1. Hf4BP3 (Pm-3m, no. 221): DFT-r2SCAN cell volume V 135.1 Å³, number of formula units Z 1
2. CrTi3S6 (R-3): DFT-r2SCAN unit cell volume (hexagonal axes, 30 atoms) 531.3 Å³
3. Pb3Sc5 (P63/mcm, no. 193): PBE0 cell volume V (Z = 2) 385.4 Å³
4. L12 Ir3V: r2SCAN+rVV10 cell volume V (Z = 1) 54.83 Å³